Cu₄SBr₂ (No. 4) by r²SCAN+D4 -> density-of-states mass of the electrons 0.28 mₑ, electrons' least distance to the next band, among the states near their edge 0.52 eV, electron mass in the lightest direction 0.24 mₑ, electron mass in the heaviest direction 0.34 mₑ, electrons' distance to the next band at their edge 0.62 eV, density-of-states mass of the holes 4.98 mₑ
ordered MnSe₀.₅S₀.₅ (No. 187) by DFT (r2SCAN) -> density-of-states mass of the electrons 2.24 mₑ, electron mass in the lightest direction 0.62 mₑ, electron mass in the heaviest direction 2.54 mₑ, electrons' distance to the next band at their edge 1.53 eV, density-of-states mass of the holes 0.81 mₑ, hole mass in the lightest direction 0.35 mₑ
Si17N21 (C2/m) by DFT (r2SCAN) -> density-of-states mass of the electrons 0.97 mₑ, electron mass in the lightest direction 0.47 mₑ, electrons' distance to the next band at their edge 0.05 eV, density-of-states mass of the holes 1.78 mₑ, hole mass in the lightest direction 0.38 mₑ, holes' distance to the next band at their edge 0.61 eV
Sr₂HfSnO₆ (No. 11) by DFT (r2SCAN) -> density-of-states mass of the electrons 0.42 mₑ, electron mass in the lightest direction 0.37 mₑ, electron mass in the heaviest direction 0.53 mₑ, electrons' distance to the next band at their edge 1.30 eV, density-of-states mass of the holes 4.01 mₑ, hole mass in the lightest direction 2.55 mₑ